DFT results

At the r2SCAN+rVV10 shifted to the HSE06 gap level, Se2Te [R-3m] shows a refractive index extrapolated to infinite wavelength of 4.25, an optical dielectric constant of 18.1, a refractive index at a wavelength of 589 nm of 5.11, a zero-frequency electronic birefringence Δn(0) of 0.644, an optical birefringence at 589 nm of 1.014 and a direct optical absorption onset E_onset at 1 μm⁻¹ of 1.08 eV.
According to DFT-r2SCAN, CoPd4Pt4 [I4/mmm] has a Co 3d electron count per atom (filled states) of 7.5, a centroid of the occupied Co 3d PDOS (EF = 0) of -2.78 eV, a Pd 4d electron count per atom (filled states) of 9.2, a centroid of the occupied Pd 4d PDOS (EF = 0) of -2.85 eV, a Pt 5d electron count per atom (filled states) of 9.0 and a centroid of the occupied Pt 5d PDOS (EF = 0) of -3.24 eV.
At the r2SCAN+rVV10 level, the (100) AgCl6Cs2Sb double perovskite surface [Fm-3m] (top layer a half-occupied layer of Cs2Cl2, then AgSbCl4, from the bulk band edges) shows a surface ionization energy of 4.04 eV.
According to DFT-r2SCAN, the Sc-Mg-Mo compound ScMgMo [P4/nmm] has a C11 of 189 GPa, a C12 of 30.6 GPa, a C13 of 48.4 GPa, a C33 of 78.8 GPa, a C44 of 60.6 GPa and a C66 of 28.7 GPa.
According to r2SCAN+U, chromium vanadium molybdenum oxide (Cr2VMoO6) [R3] has an energy above hull (E_hull) of 22 meV atom⁻¹ and a D_calc of 5.55 g/cc.
At the r2SCAN+U level, praseodymium manganese oxide (PrMn2O5) [Pbam] shows a rigidity modulus of 80.7 GPa, a Young's modulus of 209 GPa, a Poisson ratio of 0.29, a D_calc of 5.81 g/cc, a B of 161 GPa and a universal anisotropy index A^U of 0.35. Experiment gives it a density of 5.9 g/cm³ (X-ray).
At the DFT-r2SCAN level, B4CN3Rb [C2/c] shows a net magnetic moment μ of 0.00 μB per atom.
At the r2SCAN shifted to the HSE06 gap level, InCmS3 [Pmc21] shows a calculated absorption onset relative to the band gap of 0.06 eV, a direct optical absorption onset E_onset at 10 μm⁻¹ of 2.99 eV, an absorption coefficient at 589 nm from direct transitions of 0.00 per μm and a photovoltaic efficiency limit of a 0.5 μm film from direct optical transitions of 13.9 %.
At the r2SCAN+rVV10 level, C9H14AgN5S3 [P63/m] shows an Ag 4d electron count per atom (filled states) of 9.9, an occupied Ag 4d band center relative to the valence band maximum of -2.50 eV, a C 2p electron count per atom (filled states) of 2.6, an occupied C 2p band center relative to the valence band maximum of -5.85 eV, a N 2p electron count per atom (filled states) of 3.3 and an occupied N 2p band center relative to the valence band maximum of -4.82 eV.
At the DFT-r2SCAN level, Ba4CaCu3O9 [Pm-3n] shows an ωp of 2.30 eV, a Fermi-surface rms average of vF of 3.63 ×10⁵ m/s and a resistivity–mean free path product (ρλ) of 42.9 ×10⁻¹⁶ Ω m².
At the r2SCAN+rVV10 level, P63/mmc Mg(0001) on P63/mmc LiO(11-20), fit 3 shows a shortest interatomic distance across the interface of 1.88 Å and an interfacial dipole shift of 0.498 eV.
According to DFT-r2SCAN, Sc6Sb5Se [C2/m] has a 3d-projected local density of states at the Fermi level per eV per scandium atom of 0.37, a 5s-projected local density of states at the Fermi level per eV per antimony atom of 0.001, a 5p-projected local density of states at the Fermi level per eV per antimony atom of 0.064 and a 4p-projected local density of states at the Fermi level per eV per selenium atom of 0.036.
According to r2SCAN + spin-orbit coupling, yttrium iridium fluoride (YIrF6) [R-3] has an energy separation between the VBM and the split-off band of 0.77 eV, an energy separation of the spin-split valence bands of 0.00 meV, a spin-splitting coefficient αVB of 0.00 eV Å, an energy separation of the spin-split conduction bands of 0.00 meV and a SOC-induced spin-splitting parameter α (conduction band) of 0.00 eV Å.
At the DFT-r2SCAN level, the Mg-Mn-Al compound Mg2MnAl3 [Cmcm] (remark: metallic, and in good metals electrons carry most of the heat) shows a Pugh's ratio B/G of 1.24, a longitudinal sound velocity of 7.02 km/s, a S-wave velocity VS of 4.37 km/s, an average sound velocity of 4.82 km/s, a T_Debye of 556 K and a glass limit of κ_lat of 1.3 W m⁻¹ K⁻¹.
According to rVV10, SnTe2 [Pa-3] (started as Pbca) has a G_Hill of 3.84 GPa, a VRH-averaged elastic modulus E of 11.06 GPa, an elastic stiffness coefficient c11 of 37.77 GPa, an elastic stiffness coefficient c12 of 27.68 GPa, an elastic stiffness coefficient c44 of 3.20 GPa and a total energy with respect to the pyrite-type structure of 0.000 meV atom⁻¹.
According to r2SCAN+rVV10, silver neptunium iodide (Ag3NpI8) [R-3m] has an average volume per atom of 35.5 Å³ per atom.